Calculated properties

r2SCAN gives MnZnAl₂ in I-4m2, #119 a bulk modulus of 97 GPa.